Simulation summary

crystal & space group & method & atomic volume [A^3/atom] \\
\hline
Ba2SrO2(O2) & P4/nmm & r²SCAN & 18.2 \\
SrMgCdSi$_2$ & #131 & r²SCAN & 22.4 \\
Cu5AuGa2 & I4/mmm & r²SCAN & 13.1 \\
WMo$_2$Fe & #35 & r²SCAN & 14.8 \\